Calculated properties

With r²SCAN+rVV10, we obtain for Ba$_{2}$MgPd$_{2}$Al in Ibam, orthorhombic an energy above the ground-state hull of 36 meV/atom, a cohesive energy (E$_{coh}$) of 3.67 eV per atom, a DOS(E$_{F}$) of 0.67 per eV per atom, a band value of the electronic specific heat coefficient of 9.54 mJ/(mol K²) and a density of 5.41 g/cm3.
With r2SCAN, we obtain for Mg$_{2}$ZrIn$_{3}$ in Cmmm, orthorhombic an energy above the ground-state hull of 7 meV/atom, a cohesive energy (E$_{coh}$) of 3.01 eV per atom, a DOS(E$_{F}$) of 0.31 per eV per atom, a band value of the electronic specific heat coefficient of 4.38 mJ/(mol K²) and a density of 6.17 g/cm3.
Calculations on HfRu4Sn3 in I4/mmm with r2SCAN yield an energy above the ground-state hull of 41 meV/atom, a cohesive energy (E$_{coh}$) of 5.53 eV per atom, a DOS(E$_{F}$) of 0.21 per eV per atom, a band value of the electronic specific heat coefficient of 4.00 mJ/(mol K²), a density of 11.88 g/cm3 and an E$_{form}$ (SOC) of -0.361 eV per atom.
Calculations on In3ZrF7 in P1 with r²SCAN+rVV10 yield a lattice vibrational entropy at 50 K of 75 J/(mol K), a lattice vibrational entropy at 100 K of 170 J/(mol K), a lattice vibrational entropy at 200 K of 309 J/(mol K), a lattice vibrational entropy at 298 K of 404 J/(mol K), a lattice vibrational entropy at 600 K of 585 J/(mol K) and a lattice vibrational entropy at 1000 K of 724 J/(mol K).
With r2SCAN, we obtain for SrLa$_{2}$Ir$_{9}$ in R$\bar{3}$m, rhombohedral an energy above the ground-state hull of 28 meV/atom, a cohesive energy (E$_{coh}$) of 6.61 eV per atom, a DOS(E$_{F}$) of 0.77 per eV per atom, a band value of the electronic specific heat coefficient of 21.8 mJ/(mol K²), a density of 15.63 g/cm3 and an E$_{form}$ (SOC) of -0.463 eV per atom.
Calculations on LaRhAl$_{4}$Ge$_{2}$ in P4/mmm, tetragonal with r2SCAN yield an energy above the ground-state hull of 0.0 meV/atom, a cohesive energy (E$_{coh}$) of 4.63 eV per atom, a DOS(E$_{F}$) of 0.28 per eV per atom, a band value of the electronic specific heat coefficient of 5.20 mJ/(mol K²) and a density of 5.49 g/cm3.
With r2SCAN, we obtain for CaAu in Pnma, orthorhombic an energy above the ground-state hull of 0.0 meV/atom, a cohesive energy (E$_{coh}$) of 3.60 eV per atom, a DOS(E$_{F}$) of 0.48 per eV per atom, a band value of the electronic specific heat coefficient of 2.26 mJ/(mol K²), a density of 7.84 g/cm3 and an E$_{form}$ (SOC) of -0.856 eV per atom.
With r2SCAN, we obtain for AgIn$_{2}$Ga$_{2}$ in P4/mbm, tetragonal an energy above the ground-state hull of 123 meV/atom, a cohesive energy (E$_{coh}$) of 2.59 eV per atom, a DOS(E$_{F}$) of 0.39 per eV per atom, a band value of the electronic specific heat coefficient of 4.65 mJ/(mol K²) and a density of 7.41 g/cm3.
Calculations on Ta$_{3}$CrAl$_{2}$C$_{2}$ in P3m1, trigonal (+3% biaxial strain in the (0001) plane) with PBEsol+DMFT yield a linear specific heat coefficient γ of 9.920 mJ/(mol K²).
With PBEsol+DMFT, we obtain for LuRhAu2 in P4/mmm a linear specific heat coefficient γ of 1.256 mJ/(mol K²).
With r²SCAN+rVV10, we obtain for Hf3Bi2Te2 in C2/m an energy above the ground-state hull of 71 meV/atom, a cohesive energy (E$_{coh}$) of 4.82 eV per atom, a DOS(E$_{F}$) of 0.62 per eV per atom, a band value of the electronic specific heat coefficient of 10.29 mJ/(mol K²), a density of 10.6 g/cm3 and an E$_{form}$ (SOC) of -0.505 eV per atom.
Calculations on cubic CsCdCl3 in Pm-3m with r²SCAN+rVV10 yield a heat capacity at constant volume (50 K) of 65.0 J/(mol K), a heat capacity at constant volume (100 K) of 98.0 J/(mol K), a heat capacity at constant volume (200 K) of 116.0 J/(mol K), a heat capacity at constant volume (298 K) of 120.5 J/(mol K), a heat capacity at constant volume (600 K) of 123.5 J/(mol K) and a heat capacity at constant volume (1000 K) of 124.5 J/(mol K).
With r²SCAN+rVV10, we obtain for AgInGeSe4 in I-4 a heat capacity at constant volume (50 K) of 71.4 J/(mol K), a heat capacity at constant volume (100 K) of 123.2 J/(mol K), a heat capacity at constant volume (200 K) of 157.5 J/(mol K), a heat capacity at constant volume (298 K) of 166.6 J/(mol K), a heat capacity at constant volume (600 K) of 172.2 J/(mol K) and a heat capacity at constant volume (1000 K) of 173.6 J/(mol K).
Calculations on Zr$_{4}$C$_{2}$SbS in P$\bar{6}$m2, hexagonal with r2SCAN yield an energy above the ground-state hull of 9 meV/atom, a cohesive energy (E$_{coh}$) of 6.66 eV per atom, a DOS(E$_{F}$) of 0.35 per eV per atom, a band value of the electronic specific heat coefficient of 6.64 mJ/(mol K²), a density of 6.72 g/cm3 and an E$_{form}$ (SOC) of -1.227 eV per atom.
Calculations on TiNbCoSi$_{2}$ in I$\bar{4}$m2, tetragonal (at 7.5 GPa) with PBEsol+DMFT yield a linear specific heat coefficient γ of 33.430 mJ/(mol K²).
Calculations on LaTaCuSi in Cmcm with PET-MAD, harmonic, on a structure that the potential relaxed and DFT didn't yield an edge ratio ν$_{high}$/ν$_{low}$ of the lowest-lying vibrational band gap predicted by an ML potential (1 for a gapless spectrum) of 1.09, a zero-point energy from a machine-learned potential of 27.9 meV/atom and a vibrational entropy at 298 K by a learned potential of 148.8 J/(mol K).